Calculated properties

With r2SCAN, we obtain for AgAuF$_7$ in No. 62 a total spin moment per formula unit of 0.00 μB. With PBEsol, we obtain for ScHfGaGe3 in Amm2 a total magnetic moment of 0.00 μB/formula unit. Calculations on Ca$_4$CoHf$_5$Ti$_5$SbO$_{28}$ in No. 1 with r2SCAN+rVV10 yield a net moment per formula unit of 0.00 μB. With PBEsol, we obtain for Sr2CuRuFe2Si4 in C222 (remark: doubtful) a net moment per formula unit of 0.43 μB. Calculations on CdV2SnO6 in R3 with PBEsol (remark: another spin order may be lower) yield a magnetic moment per formula unit of 2.0 μB. With PBEsol, we obtain for Co$_2$NiPtCu$_6$ in No. 6 (remark: another spin order may be lower) a net magnetic moment of 3.13 μB per formula unit. Calculations on Pt$_3$GeSe$_5$ in No. 166 with r2SCAN+rVV10 yield a total magnetic moment per formula unit of 0.00 μB. Calculations on dilithium metasilicate in No. 20 with r2SCAN yield a net magnetisation of 0.00 μB per formula unit.